Simulation summary

* orthorhombic Zn₃AuNi₄ (No. 51): r2SCAN reflectance dip wavelength 390 nm, reflectivity at the dip 42 %
* rock-salt zinc(II) oxide (No. 225), uniaxial strain ∥ [001]: +1.5%: LDA E_strain 0.920 meV per atom, longitudinal stress in uniaxial tension (+) or compression (−) 2.187 GPa
* tetragonal IrNi₂MgC (No. 123): r2SCAN interband imaginary permittivity ε″ at 0.5 eV 22, interband imaginary permittivity ε″ at 0.75 eV 36, interband imaginary permittivity ε″ at 1 eV 27, interband imaginary permittivity ε″ at 1.25 eV 25, interband imaginary permittivity ε″ at 1.5 eV 20, interband imaginary permittivity ε″ at 2 eV 18
* Sc2IrPtIn4 (Amm2): r2SCAN K0 100 GPa
* hexagonal Hf₂Te (No. 194): r2SCAN crystallographic density Dx 11.41 g/cc, ΔE vs. competing phases 85 meV per atom, E_coh per atom 5.49 eV per atom, electronic DOS g(EF) 0.35 per eV per atom
* film of cubic InAs(110) on cubic CdSe(110): r2SCAN+rVV10 with HSE06 band edges VBO (InAs − CdSe) 0.81 eV
* orthorhombic Fe₃Sr₂O₃Se₂ (No. 55), for T = 300 K: r2SCAN κ-weighted median phonon group velocity for transport along the most conductive direction 2.2 km/s, median τ of heat-carrying phonons along the κ_max direction 2.9 ps
* triclinic NiCu₂O₃ (No. 2): r2SCAN+U crystallographic density Dx 6.66 g/cc, ΔE vs. competing phases 55 meV per atom
* rhombohedral Sr₈BaAs₆ (No. 148): r2SCAN+rVV10 electric field gradient (EFG) Vzz at barium nuclei 7.77 ×10²¹ V/m², η of the EFG at Ba 0.00, magnitude of CQ(Ba) 44.3 MHz, highest NQR transition frequency for Ba 22.2 MHz, electric field gradient (EFG) Vzz at arsenic nuclei -2.06 ×10²¹ V/m², η of the EFG at As 0.30
* Pd4Te (Fdd2): r2SCAN free-carrier plasma energy without interband screening 3.45 eV, unscreened plasma energy (minimum over polarisation directions) 2.98 eV, −ε′/ε″ (633 nm) 0.15, solar absorptivity of the opaque material 39 %, fraction of daylight transmitted by a 10-nm-thick film 24 %, spectral width of the hyperbolic regime 0.00 eV
* orthorhombic CoTaSi (No. 62), slab: large: RPBE H adsorption energy (RPBE) -0.86 eV
* cubic lithium zinc nitride (No. 216), positive charge carriers (holes): HSE06 with spin–orbit coupling Seebeck coefficient α for a doping density of 1e+18/cm³ at 600 K 698 uV/K, Seebeck coefficient α for a doping density of 1e+19/cm³ at 600 K 500 uV/K, Seebeck coefficient α for a doping density of 1e+20/cm³ at 600 K 304 uV/K, Seebeck coefficient α for a doping density of 1e+21/cm³ at 600 K 128 uV/K
* KNaSn2Cl6 (R3), neutral K-on-Sn antisite (6-fold site), 30-atom cell, from the pure elements: HSE06 (remark: doubtful: it includes the strain energy of another functional's geometry) defect formation enthalpy ΔHf -1.50 eV
* Cu2GaAlSe2S2 (C2), Si on Ga's site: DD-RSH-CAM ε(1+/1-) − Ev 2.47 eV, Ec − ε(1+/1-) 0.35 eV
* TiTaTe4 (P2/m): r2SCAN+rVV10 avg. Bader vol. (Ti) 10.9 Å³, avg. Bader vol. (Ta) 15.7 Å³, avg. Bader vol. (Te) 35.4 Å³
* tetragonal MoW₆Nb (No. 123): r2SCAN+D3(BJ)+SOC mean density of states in a window of roughly ±0.4 eV centred on EF 0.379 states/eV per atom
* CuAu-I ordered In₀.₅Ga₀.₅As, missing In atom, ordered alloy structure: HSE06 (remark: v_In can rearrange into a lower defect) ε(0/1-) − Ev 0.07 eV, Ec − ε(0/1-) 0.56 eV, ε(1-/2-) − Ev 0.46 eV, Ec − ε(1-/2-) 0.17 eV
* triclinic VYS₄ (No. 2), pressure: 1 GPa: rVV10 lowest optical phonon frequency at Γ (imaginary shown as negative) 78.53 cm^-1
* monoclinic Pd₄Mg₇Ca₃ (No. 12): r2SCAN+rVV10 K0 55 GPa
* PtSnV2Se8 (C2/m), sheet, 2 layers: rVV10 (remark: doubtful: the cells may differ in a second way, such as a distortion that only some of them made, so their differences needn't come from the stated change) cleavage energy Ecl 0.44 J/m2
* trigonal Mo₄N₂H (No. 164): r2SCAN formation enthalpy -0.35 eV per atom
* rhombohedral Gd₂TeI₂ (No. 166): r2SCAN+rVV10 EF-referenced center of mass of the occupied Te 5p partial DOS -4.55 eV, iodine 5p occupation number per atom 5.2, EF-referenced center of mass of the occupied I 5p partial DOS -4.45 eV
* chalcopyrite-type BeSiP₂, missing Be atom: r2SCAN with HSE06 band edges (remark: further charges may be stable) spectral width of the emission at T = 300 K (e⁻ capture, initial q = +2) 0.28 eV
* stannite HgCu₂GeS₄, uniaxial strain ∥ [100]: +1%: r2SCAN E_strain 0.313 meV per atom, longitudinal stress in uniaxial tension (+) or compression (−) 0.510 GPa